| formula | symmetry | functional | result |
|---|---|---|---|
| rock-salt LaN | - | GGA-PBEsol | volume of the unit cell (8 atoms) 144.9 Å³ |
| Ta2NbSi6 | C222 | PET-OMat-S (machine-learned potential) | volume of the unit cell 265.1 Å³; number of atoms in the cell 18 |
| rhombohedral Ni5Sn | R32, No. 155 | MACE-MPA-0 (machine-learned potential) | volume of the unit cell (hexagonal axes, Z = 3) 220.5 Å³ |
| tetragonal Y2VPO8 | I-4m2, No. 119 | r²SCAN | volume of the unit cell 304.1 Å³; number of formula units Z 2 |